Simulation summary

Crystal, Symmetry, Case, Functional, Remark, Result
rutile GeO2, -, nitrogen dopant on an oxygen site (NO), PBE0, the host may rearrange around N_O(+4), (0/+4) transition level above the valence band 0.78 eV
CaZrGeO5, P-1, Sb on Ge's site, r2SCAN with HSE06 band edges, -, (−1/+1) transition level above the valence band 3.37 eV; (−1/+1) transition level below the conduction band 2.30 eV